First-principles data

## As2K3LaO8 (P21, No. 4)
r2SCAN shifted to the HSE06 gap results
static refractive index n(0): 1.70
electronic dielectric constant: 2.88
index of refraction n for 589 nm light: 1.71
optical birefringence (λ → ∞): 0.007
double refraction for 589 nm light: 0.007
Abbe value: 53

## Cr4GaLiSe8 (F-43m, No. 216)
r2SCAN shifted to the HSE06 gap results
static refractive index n(0): 3.05
electronic dielectric constant: 9.31
index of refraction n for 589 nm light: 3.28
direct-transition absorption onset at α = 1 × 10⁴ cm⁻¹: 1.54 eV
computed offset of the absorption onset above the band gap: 0.85 eV
direct-transition absorption onset at α = 10 × 10⁴ cm⁻¹: 1.92 eV

## BrCdCs2I3 (Immm, No. 71)
r2SCAN shifted to the HSE06 gap + spin-orbit coupling results
static refractive index n(0): 1.91
electronic dielectric constant: 3.65
index of refraction n for 589 nm light: 2.00
optical birefringence (λ → ∞): 0.055
double refraction for 589 nm light: 0.083
direct-transition absorption onset at α = 1 × 10⁴ cm⁻¹: 2.72 eV

## C14H13NO4 (Pc, No. 7)
r2SCAN+rVV10 shifted to the HSE06 gap results
static refractive index n(0): 1.77
electronic dielectric constant: 3.14
index of refraction n for 589 nm light: 1.83
optical birefringence (λ → ∞): 0.353
double refraction for 589 nm light: 0.414
Abbe value: 18

## Sr2NbWN5 (Cmc21)
r2SCAN shifted to the HSE06 gap results
static refractive index n(0): 2.53
electronic dielectric constant: 6.40
index of refraction n for 589 nm light: 2.68
optical birefringence (λ → ∞): 0.294
double refraction for 589 nm light: 0.386
Abbe value: 12

## C5H2Cl3N (P21/c, No. 14)
r2SCAN+rVV10 shifted to the HSE06 gap results
static refractive index n(0): 1.84
electronic dielectric constant: 3.39
index of refraction n for 589 nm light: 1.89
optical birefringence (λ → ∞): 0.514
double refraction for 589 nm light: 0.575
Abbe value: 23

## AgBr6KTc (P-31c, No. 163)
r2SCAN+rVV10 shifted to the HSE06 gap results
static refractive index n(0): 2.08
electronic dielectric constant: 4.33
index of refraction n for 589 nm light: 2.38
optical birefringence (λ → ∞): 0.081
double refraction for 589 nm light: 0.282
direct-transition absorption onset at α = 1 × 10⁴ cm⁻¹: 2.23 eV

## Ca4ZnCoSi4O14 (P-4)
r2SCAN+U shifted to the HSE06 gap results
static refractive index n(0): 1.69
electronic dielectric constant: 2.85
index of refraction n for 589 nm light: 1.71
optical birefringence (λ → ∞): 0.004
double refraction for 589 nm light: 0.003
Abbe value: 55

## O4SbSc (P21/c, No. 14)
r2SCAN shifted to the HSE06 gap results
static refractive index n(0): 1.96
electronic dielectric constant: 3.83
index of refraction n for 589 nm light: 1.99
optical birefringence (λ → ∞): 0.101
double refraction for 589 nm light: 0.104
Abbe value: 38

## Cs3Pr2YSe6 (C2/m)
r2SCAN+rVV10 shifted to the HSE06 gap results
static refractive index n(0): 2.28
electronic dielectric constant: 5.19
index of refraction n for 589 nm light: 2.43
optical birefringence (λ → ∞): 0.086
double refraction for 589 nm light: 0.122
Abbe value: 9.8

## MgMn3NiO8 (R-3m, No. 166)
r2SCAN+U shifted to the HSE06 gap results
static refractive index n(0): 2.29
electronic dielectric constant: 5.23
index of refraction n for 589 nm light: 2.42
optical birefringence (λ → ∞): 0.263
double refraction for 589 nm light: 0.317
Abbe value: 12

## CsFS2Th (P21/m, No. 11)
r2SCAN+rVV10 shifted to the HSE06 gap results
static refractive index n(0): 1.98
electronic dielectric constant: 3.94
index of refraction n for 589 nm light: 2.06
optical birefringence (λ → ∞): 0.233
double refraction for 589 nm light: 0.277
Abbe value: 18

## CsMn5S8 (P1, No. 1)
r2SCAN shifted to the HSE06 gap results
static refractive index n(0): 3.14
electronic dielectric constant: 9.89
index of refraction n for 589 nm light: 3.27
optical birefringence (λ → ∞): 0.286
double refraction for 589 nm light: 0.772
direct-transition absorption onset at α = 1 × 10⁴ cm⁻¹: 1.20 eV

## NiRb2S4V (Fddd, No. 70)
r2SCAN+rVV10 shifted to the HSE06 gap results
static refractive index n(0): 2.30
electronic dielectric constant: 5.27
index of refraction n for 589 nm light: 2.42
optical birefringence (λ → ∞): 0.405
double refraction for 589 nm light: 0.982
direct-transition absorption onset at α = 1 × 10⁴ cm⁻¹: 2.05 eV

## FeNa2O6Re (R-3, No. 148)
r2SCAN+U shifted to the HSE06 gap results
static refractive index n(0): 2.47
electronic dielectric constant: 6.12
index of refraction n for 589 nm light: 2.72
optical birefringence (λ → ∞): 0.024
double refraction for 589 nm light: 0.059
direct-transition absorption onset at α = 1 × 10⁴ cm⁻¹: 2.74 eV

## NaPu2Se6Tl3 (C2/m, No. 12)
r2SCAN+rVV10 shifted to the HSE06 gap results
static refractive index n(0): 3.14
electronic dielectric constant: 9.83
index of refraction n for 589 nm light: 2.76
optical birefringence (λ → ∞): 0.224
double refraction for 589 nm light: 0.539
direct-transition absorption onset at α = 1 × 10⁴ cm⁻¹: 0.96 eV